Simulation summary

According to r2SCAN, ScHf5Fe4 in P4/mmm has a plasma energy ħω_p of 2.63 eV, an rms band velocity at the Fermi level of 3.57 ×10⁵ m/s, a ρλ of 28.9 ×10⁻¹⁶ Ω m², a smallest principal plasma frequency of 1.49 eV, a highest plasma frequency ωp in any direction of 3.04 eV and a ρλ product along the best axis of 21.9 ×10⁻¹⁶ Ω m².
At the r2SCAN level, Sc6CrGa2 in P-62m shows a plasma energy ħω_p of 2.73 eV, an rms band velocity at the Fermi level of 3.10 ×10⁵ m/s, a ρλ of 23.5 ×10⁻¹⁶ Ω m², a smallest principal plasma frequency of 1.26 eV, a highest plasma frequency ωp in any direction of 4.38 eV and a ρλ product along the best axis of 10.3 ×10⁻¹⁶ Ω m².
According to r2SCAN, Y₄CuGa₃ in P4/mmm has a plasma energy ħω_p of 3.26 eV, an rms band velocity at the Fermi level of 3.84 ×10⁵ m/s, a ρλ of 19.9 ×10⁻¹⁶ Ω m², a smallest principal plasma frequency of 3.16 eV, a highest plasma frequency ωp in any direction of 3.46 eV and a ρλ product along the best axis of 19.3 ×10⁻¹⁶ Ω m².
At the r2SCAN level, ErNi₃Al₉ in R32 shows a plasma energy ħω_p of 3.35 eV, an rms band velocity at the Fermi level of 6.47 ×10⁵ m/s, a ρλ of 29.2 ×10⁻¹⁶ Ω m², a smallest principal plasma frequency of 3.07 eV, a highest plasma frequency ωp in any direction of 3.48 eV and a ρλ product along the best axis of 27.3 ×10⁻¹⁶ Ω m².